Q: What does r²SCAN+U give for Mn₂Cu₃O₈ (P1̄, No. 2)?
A: The shortest Mn–O bond length is 1.65 Å and the shortest Cu–O bond length is 1.89 Å.